Calculated properties

| compound | symmetry | system | method | remark | result |
|---|---|---|---|---|---|
| BaSn | Cmcm | holes | HSE06 + SOC | - | Seebeck coefficient at 300 K (doping 1e+18 per cm³) -3 μV/K; Seebeck coefficient at 300 K (doping 1e+19 per cm³) -3 μV/K; Seebeck coefficient at 300 K (doping 1e+20 per cm³) -2 μV/K; Seebeck coefficient at 300 K (doping 1e+21 per cm³) 6 μV/K |
| Ag₂Sc₂ZrS₆ | P3̄1m, No. 162 | free holes | r2SCAN + SOC | The undoped crystal's own electrons and holes change the coefficient by 10 μV/K or more up to 10¹⁸ per cm³ at 900 K, and the second set's often at heavier doping and lower temperature too. Those values hang on the gap, and on giving electrons and holes the same relaxation time. r2SCAN usually makes a gap too narrow. HSE06 gives these bands a gap of 1.69 eV | highest power factor over relaxation time (300 K) 30 ×10¹⁰ W/(m K² s); highest power factor over relaxation time (600 K) 58 ×10¹⁰ W/(m K² s); highest power factor over relaxation time (900 K) 86 ×10¹⁰ W/(m K² s) |
| TlSiP | R3m, No. 160 | - | HSE06 hybrid DFT | - | formation energy 0.16 eV/atom |
| Tm₂H₄S | R3̄m, No. 166 | - | r2SCAN meta-GGA | - | field gradient Vzz (S) 1.48 ×10²¹ V/m²; field gradient's asymmetry (S) 0.00; quadrupole coupling size (S) 2.49 MHz; highest NQR line (S) 1.24 MHz |